Calculations on CB electrons in scheelite-type CaO4Se with r²SCAN + spin-orbit coupling yield an absolute Seebeck coefficient S(T = 900 K) at doping level N = 1e+18 cm⁻³ of -566 μV/K, an absolute Seebeck coefficient S(T = 900 K) at doping level N = 1e+19 cm⁻³ of -369 μV/K, an absolute Seebeck coefficient S(T = 900 K) at doping level N = 1e+20 cm⁻³ of -184 μV/K and an absolute Seebeck coefficient S(T = 900 K) at doping level N = 1e+21 cm⁻³ of -73 μV/K.